First-principles data

According to HSE06, hexagonal cadmium telluride has a cell volume of 141.4 Å³ and a number of formula units Z of 2. According to MEAM (force field), tetragonal Fe3Mn in P4/mmm, tetragonal has a cell volume (4 atoms) of 47.46 Å³. At the GGA-PBEsol level, tetragonal Pb4SSe2Te in I4/mmm, tetragonal shows a cell volume of 464.4 Å³, a number of atoms in the cell of 16 and a volume per atom of 29.02 Å³. According to revPBE+D3, Cd3HgSTe3 in Ima2 has a cell volume of 1017 Å³ and a number of formula units Z of 4.